{"compound": "TiO2", "space_group": "P3121", "system": "+0.5% uniaxial strain along [11-20]", "method": "r2SCAN meta-GGA", "CBM effective mass [mₑ]": 1.21, "experimental value": "unstrained TiO2 (anatase, I41/amd): electron mass = 1 m_e (single crystal)"}
{"compound": "LiAsO3", "space_group": "R-3c", "method": "RPBE", "CBM effective mass [mₑ]": 0.54}
{"compound": "cubic BAs", "space_group": "F-43m", "method": "DFT-LDA", "CBM effective mass [mₑ]": 0.29}
{"compound": "frankdicksonite (BaF2)", "system": "at 5 GPa", "method": "LDA (VWN)", "CBM effective mass [mₑ]": 0.47}